DFT (r2SCAN) run on tetragonal O4 V3 (space group I4/mmm) (remark: doubtful) finished: unit-cell volume (Z = 2) = 137.3 Å³
r2SCAN+rVV10 run on CsNb4Br11 (space group Pmma) finished: volume of the unit cell (32 atoms) = 866.9 Å³
MEAM (force field) run on CsCl-type iron monoaluminide finished: conventional cell volume = 24.88 Å³, number of formula units Z = 1
DFT (PBEsol) run on Bi2FeAlO6 (space group P4/mmm) finished: unit cell volume = 107.2 Å³, number of atoms in the cell = 10
DFT (PBE) run on SrCaSn2O6 (space group I-42m) finished: unit cell volume = 267.6 Å³, number of formula units Z = 2
DFT (r2SCAN) run on monoclinic Au1 Pt1 Zr2 (space group P21/m) finished: unit-cell volume (8 atoms) = 158.6 Å³, volume per atom = 19.83 Å³
r2SCAN+SOC run on V7Cu (space group Im-3m) finished: conventional cell volume (16 atoms) = 207.5 Å³
DFT (LDA) run on orthorhombic Mg7 Se6 Te2 Zn1 (space group Amm2) finished: conventional cell volume = 856.3 Å³, number of formula units Z = 2
DFT (PBE) run on orthorhombic C1 Fe2 Lu1 Si1 (space group Cmcm) finished: volume of the conventional unit cell = 254.2 Å³, number of formula units Z = 4, volume per atom = 12.71 Å³
DFT (r2SCAN) run on tetragonal As1 Zr2 (space group P4/nmm) finished: volume of the unit cell (Z = 2) = 118.8 Å³
DFT (r2SCAN) run on BaTeCl (space group C2/m) finished: unit cell volume (Z = 4) = 417.9 Å³, volume per atom = 34.82 Å³
SevenNet-l3i5 (machine-learned potential) run on tetragonal La1 O8 Si2 Ta1 (space group I-4m2) finished: unit cell volume = 288.8 Å³, number of atoms in the cell = 24
DFT (PBEsol) run on Hf2Au3Ag (space group P4mm) finished: unit cell volume = 107.7 Å³, number of atoms in the cell = 6
r2SCAN+rVV10 run on orthorhombic Ag(NH3)2F·2NH3 (space group Pnna) finished: unit cell volume (Z = 4) = 596.9 Å³, volume per atom = 8.290 Å³
DFT (r2SCAN) run on L12 TiZn3 (space group Pm-3m) finished: cell volume V (4 atoms) = 58.33 Å³
DFT (PBEsol) run on monoclinic Ag2 Au2 Pt1 (space group Cm) finished: cell volume = 163.7 Å³, number of formula units Z = 2, volume per atom = 16.37 Å³
BEEF-vdW run on monoclinic Te6 Ti1 Zr2 (space group C2/m) finished: volume of the conventional unit cell (18 atoms) = 558.6 Å³
DFT (r2SCAN) run on cubic In3 Sn1 (space group Fm-3m) finished: conventional cell volume = 431.0 Å³, number of atoms in the cell = 16
hybrid DFT (HSE06) run on trigonal La3 Sb2 Te1 (space group P-3m1) finished: unit cell volume (Z = 1) = 207.0 Å³
DFT (PBEsol) run on orthorhombic Hg1 La1 Mg1 Pd2 (space group F222) finished: unit cell volume = 419.9 Å³, number of formula units Z = 4, volume per atom = 20.99 Å³
hybrid DFT (HSE06) run on monoclinic Ga2 O5 Pt1 (space group C2/m) finished: cell volume V = 390.7 Å³, number of atoms in the cell = 32
DFT (r2SCAN) run on monoclinic Nb1 Si6 Ta1 Zr1 (space group P2) finished: unit-cell volume = 136.0 Å³, number of formula units Z = 1
PET-MAD-S 1.6 (machine-learned potential) run on triclinic Ga1 P1 S1 Se3 (space group P1) finished: unit cell volume (6 atoms) = 154.7 Å³
DFT (PBE) run on rhombohedral Bi1 Li1 Se2 (space group R-3m) finished: cell volume V (hexagonal axes, 12 atoms) = 294.7 Å³, volume per atom = 24.56 Å³